DFT results

Q: What does PBEsol+DMFT give for a (001) slab of TaV₅W₆ [No. 71] (thickness t = 6.5 Å)?
A: The γel is 35.36 mJ/(mol K²).

Task: estimate the r2SCAN meta-GGA result for Pd₈InSi₂ [No. 12].
Answer: energy above the ground-state hull 53 meV/atom, cohesive energy per atom 4.61 eV/atom, DOS(EF) 0.36 per eV per atom, γ_band 9.3 mJ/(mol K²) and density 10.01 g/cm³